Calculated properties

| compound | space group | method | result |
|---|---|---|---|
| TaMn<sub>5</sub>Al<sub>4</sub> | P4/mmm | r²SCAN | average QTAIM atomic volume of Ta 17.6 Å^3; average QTAIM atomic volume of Mn 15.3 Å^3; average QTAIM atomic volume of Al 12.6 Å^3 |
| NbVB | I4/mmm | r²SCAN | average QTAIM atomic volume of Nb 13.7 Å^3; average QTAIM atomic volume of V 10.1 Å^3; average QTAIM atomic volume of B 12.4 Å^3 |